r²SCAN+U gives Li3NiOF3 (P4/mmm) an average Bader charge of Li of 0.91 e, an average Bader charge of Ni of 1.32 e, an average Bader charge of O of -1.37 e and an average Bader charge of F of -0.89 e.
r²SCAN gives tetragonal EuSb2O4Cl (P4/mmm) an average Bader charge of Eu of 2.10 e, an average Bader charge of Sb of 1.96 e, an average Bader charge of O of -1.32 e and an average Bader charge of Cl of -0.74 e.
r²SCAN+rVV10 predicts that orthorhombic La2SbSe5 (Pbam) has an average Bader charge of La of 1.84 e, an average Bader charge of Sb of 1.11 e and an average Bader charge of Se of -0.96 e.
r²SCAN predicts that tetragonal CdZnS4C4N4 (I-4) has an average Bader charge of Cd of 0.97 e, an average Bader charge of Zn of 1.40 e, an average Bader charge of C of 0.62 e, an average Bader charge of N of -1.42 e and an average Bader charge of S of 0.20 e.
r²SCAN+rVV10 predicts that monoclinic Re2Hg5O10 (P21/c) has an average Bader charge of Hg of 0.73 e, an average Bader charge of Re of 2.91 e and an average Bader charge of O of -0.95 e.
r²SCAN gives orthorhombic Ir2Dy7Te2 (Imm2) an average Bader charge of Dy of 1.24 e, an average Bader charge of Ir of -2.81 e and an average Bader charge of Te of -1.54 e.
r²SCAN gives MgRh6In5 (Cmmm) an average Bader charge of Mg of 1.61 e, an average Bader charge of Rh of -0.81 e and an average Bader charge of In of 0.65 e.
r²SCAN+rVV10 gives AcOI (P4/nmm) an average Bader charge of Ac of 2.19 e, an average Bader charge of O of -1.45 e and an average Bader charge of I of -0.74 e.